Computed values

At the r2SCAN+rVV10 level, Sc3TiRh4AsTe3 (Pm) shows a unit cell volume of 214.7 Å³ and a number of formula units Z of 1.

According to r2SCAN, V4CrMn (No. 123) has a unit cell volume of 74.05 Å³ and a number of formula units Z of 1.

At the r2SCAN+rVV10 level, ScAsTe (No. 129) shows a unit cell volume (Z = 2) of 132.2 Å³.

According to r2SCAN+U, LaGdCuTiO6 (No. 2) has a unit cell volume of 240.8 Å³ and a number of formula units Z of 2.

According to PBE+D3(BJ), Hf4S4Te3Se (No. 8) has a unit cell volume of 613.2 Å³ and a number of atoms in the cell of 24.

According to r2SCAN, Y7Pt2Bi2 (Imm2) has a unit cell volume of 620.8 Å³, a number of formula units Z of 2 and a volume per atom of 28.22 Å³.

At the r2SCAN+rVV10 level, CaTi2O4-type magnesium chromite shows a unit cell volume of 258.7 Å³ and a number of atoms in the cell of 28.

According to r2SCAN, Gd2O2(SeO4) (I-42m) has a unit cell volume (Z = 2) of 252.2 Å³.

According to HSE06, Ca5MgLa4 (No. 10) has a unit cell volume of 396.3 Å³ and a number of formula units Z of 1.

According to PET-OMAD-S+D3(BJ) (machine-learned potential), In3GaSe4 (P3m1) has a unit cell volume (8 atoms) of 210.3 Å³.

At the r2SCAN level, ZrGa (No. 63) shows a unit cell volume (Z = 4) of 154.0 Å³.

At the r2SCAN+D3(BJ)-ATM+SOC level, Cd3Zn2Se4Te (No. 44) shows a unit cell volume of 538.3 Å³ and a number of formula units Z of 2.

According to PBEsol, Cs2PdF6 (No. 225) has a unit cell volume of 714.5 Å³, a number of atoms in the cell of 36 and a volume per atom of 19.85 Å³.

At the r2SCAN level, AuAlS2 (R-3m) shows a unit cell volume (hexagonal axes, Z = 3) of 232.7 Å³.

At the r2SCAN level, Eu2RuN2H2 (No. 139) shows a unit cell volume (Z = 2) of 166.9 Å³.

At the r2SCAN level, Fe3Ni2Cu3 (No. 99) shows a unit cell volume (8 atoms) of 91.76 Å³ and a volume per atom of 11.47 Å³.

According to r2SCAN, K2LaScNb4O12 (No. 139) has a unit cell volume of 514.1 Å³ and a number of formula units Z of 2.

At the PBEsol level, TaCrN2 (No. 25) shows a unit cell volume of 37.29 Å³ and a number of atoms in the cell of 4.

According to PET-OMat-S (machine-learned potential), RuRhAl2 (No. 123) has a unit cell volume (Z = 1) of 53.95 Å³.

According to r2SCAN, Ta2CrGe3C6 (P3m1) has a unit cell volume of 152.2 Å³, a number of atoms in the cell of 12 and a volume per atom of 12.68 Å³.

At the LDA level, WSTe (No. 160) shows a unit cell volume (hexagonal axes, 9 atoms) of 184.0 Å³ and a volume per atom of 20.44 Å³.

According to r2SCAN, Fe3Co (No. 123) has a unit cell volume of 45.84 Å³ and a number of atoms in the cell of 4.

At the SevenNet-l3i5 (machine-learned potential) level, PdFe4 (No. 12) shows a unit cell volume (10 atoms) of 126.4 Å³.

According to r2SCAN+SOC, Ti4RuCu (P4/mmm) has a unit cell volume of 91.67 Å³, a number of formula units Z of 1 and a volume per atom of 15.28 Å³.

At the r2SCAN level, TaGe (No. 62) shows a unit cell volume of 132.6 Å³ and a number of atoms in the cell of 8.

At the LDA level, A15 Cr3Ir shows a unit cell volume of 94.61 Å³ and a number of formula units Z of 2.

At the CHGNet 0.3.0 (machine-learned potential) level, Ba3Fe2CuO8 (No. 47) shows a unit cell volume of 196.3 Å³, a number of atoms in the cell of 14 and a volume per atom of 14.02 Å³.

At the r2SCAN level, dihafnium selenide (No. 58) shows a unit cell volume of 702.0 Å³ and a number of atoms in the cell of 36.

At the r2SCAN level, Ti2VIr2CuAl2 (No. 115) shows a unit cell volume (Z = 1) of 113.3 Å³ and a volume per atom of 14.16 Å³.

At the PBEsol level, MgCd6SeTe6 (No. 160) shows a unit cell volume (hexagonal axes, 42 atoms) of 1387 Å³.

According to MACE-MPA-0 (machine-learned potential), orthorhombic platinum monogermanide has a unit cell volume of 134.2 Å³, a number of formula units Z of 4 and a volume per atom of 16.78 Å³.

According to PBEsol, GeTiO3 (No. 99) has a unit cell volume (Z = 1) of 61.67 Å³.